DFT results

Within r2SCAN, Mn₄FeCo₁₀Ga₅ [#166] is found to have a conventional cell volume (hexagonal axes, 60 atoms) of 691.8 Å³. Within MACE-MPA-0 (machine-learned potential), Zr₄CN₃ [#10] is found to have a cell volume of 99.73 Å³ and a number of formula units Z of 1. Within PET-MAD-S 1.6 (machine-learned potential), tin disulfide [#43] is found to have a unit cell volume of 677.3 Å³, a number of atoms in the cell of 24 and a volume per atom of 28.22 Å³. Within r2SCAN, Sr₂PdTiO₆ [#194] is found to have a unit cell volume of 494.0 Å³, a number of atoms in the cell of 40 and a volume per atom of 12.35 Å³. MoNi₂Al₃ [#123] was studied in PBEsol, where its volume of the conventional unit cell (6 atoms) equals 76.72 Å³. Ba₂TaIrO₆ [#123] was studied in LDA, where its unit cell volume (10 atoms) equals 129.6 Å³. Within r2SCAN, BaY₂Ga₆ [#191] is found to have a unit cell volume of 209.7 Å³ and a number of formula units Z of 1. Within HSE06, stannite-type CuZn₂InSe₄ is found to have a unit cell volume of 384.2 Å³ and a number of formula units Z of 2.